## LiCd$_{13}$Ti$_6$Cl$_{38}$ (space group No. 1)
r2SCAN+U+rVV10 results
remark: the magnetic order is undecided
maximum atomic magnetic moment μ$_{max}$: 1.58 μB
μ_0M_s: 0.04 T
absolute value of the spin polarization at E$_F$: 34 %
energy gain of the FM state over the most stable alternative spin configuration: -1 meV per magnetic atom

## FePd$_2$Te$_2$ (space group No. 72)
r²SCAN results
maximum atomic magnetic moment μ$_{max}$: 2.95 μB
μ_0M_s: 0.30 T
absolute value of the spin polarization at E$_F$: 17 %
energy gain of the FM state over the most stable alternative spin configuration: 6 meV per magnetic atom

## Ba$_2$CoOsO$_6$ (space group No. 12)
r²SCAN results
remark: the magnetic order is undecided
maximum atomic magnetic moment μ$_{max}$: 2.69 μB
μ_0M_s: 0.00 T

## TiMo (space group Fd-3m)
r²SCAN results
maximum atomic magnetic moment μ$_{max}$: 0.80 μB
μ_0M_s: 0.37 T
absolute value of the spin polarization at E$_F$: 27 %
energy gain of the FM state over the most stable alternative spin configuration: 11.6 meV per magnetic atom